Computed values

With r²SCAN+rVV10, we obtain for LaZrBi3 (space group Pbcm) a shortest Zr–Bi bond length of 2.95 Å, a shortest Bi–Bi distance of 3.27 Å and a shortest La–Bi bond length of 3.40 Å.

Calculations on Na10Ni7Al12O36 (space group C2/m) with HSE06 yield a formation energy of -2.15 eV per atom.

With r2SCAN, we obtain for Pt5Zn2Ge (space group Pbam) a second-order elastic constant C44 of 80.3 GPa, a second-order elastic constant C55 of 96.4 GPa and a second-order elastic constant C66 of 51.0 GPa.

Calculations on Sc4AgGa12 (space group Im-3m) with r2SCAN yield a modulus of rigidity of 39.9 GPa, a Young's modulus of 104 GPa, a Poisson's ratio ν of 0.30, a crystallographic density Dx of 6.32 g/cc, a K of 86.0 GPa and a universal anisotropy factor AU of 0.00.

Calculations on MnPtPuO6 (space group C2/c) with r²SCAN+U yield a saturation magnetization of 0.77 T.

Calculations on hexagonal MoTe2 with r²SCAN+rVV10 yield a root-mean-square displacement of Mo along one axis at 298 K of 0.076 Å and a root-mean-square displacement of Te along one axis at 298 K of 0.081 Å.

With r2SCAN, we obtain for Ca2PtCu2 (space group Immm) a magnitude of the Cu quadrupole coupling constant of 39.3 MHz and a highest Cu NQR frequency of 19.8 MHz.

Calculations on Zn(0001) on MgWO4(−111) with r²SCAN+rVV10 yield an equilibrium interface separation deq of 2.36 Å.

Calculations on Y4Ge2N (space group I4/mmm) with r2SCAN yield a crystallographic density Dx of 5.35 g/cc, a formation energy ΔEcp relative to the most competing phases of 100 meV per atom, an E_coh per atom of 5.30 eV per atom and a DOS at EF of 0.70 per eV per atom.

With r2SCAN, we obtain for CaRhZn11 (space group C2/m) a partial DOS of Ca 3d states at EF per eV and Ca atom of 0.87, a partial DOS of Rh 4d states at EF per eV and Rh atom of 0.58 and a partial DOS of Zn 3d states at EF per eV and Zn atom of 0.010.

With r²SCAN with HSE06 band edges, we obtain for La_Ba in Ba2LaTaO6 (space group C2/m) (remark: further charges may be stable) a no. of unpaired e⁻ (charge +1) of 0.00 and a no. of unpaired e⁻ (charge 0) of 1.

Calculations on monoclinic Ga2S3 (space group Cc) with r2SCAN yield a conduction-band effective mass of 0.29 m₀.

Calculations on Br_O in N18.18O45.45Si36.36 glass (averaged over sites) with HSE06 (remark: this method missed its lab check in oxides; a learned potential made the glass; HSE06 spreads holes too much in silica; only 2 of 6 sites gave a value) yield an Et − EV, vertical transition -1 → 0 of 0.85 eV and an E_CBM − ε_vert(-1→0) of 4.53 eV.

With r2SCAN, we obtain for the (011) surface of LiSm2OsO6 (space group P21/c) a surface energy σ of 1.17 J/m^2.

With r2SCAN, we obtain for Ca2AgAl (space group P4/mmm) a bulk resistivity times mean free path along the axis where the product is largest of 15.2 ×10⁻¹⁶ Ω m².

Calculations on CB electrons in TlScSe2 (space group R-3m) with HSE06 + SOC yield a 900 K Seebeck coefficient when doped to 1e+18 carriers per cubic centimeter of -427 μV K⁻¹, a 900 K Seebeck coefficient when doped to 1e+19 carriers per cubic centimeter of -520 μV K⁻¹, a 900 K Seebeck coefficient when doped to 1e+20 carriers per cubic centimeter of -328 μV K⁻¹ and a 900 K Seebeck coefficient when doped to 1e+21 carriers per cubic centimeter of -148 μV K⁻¹.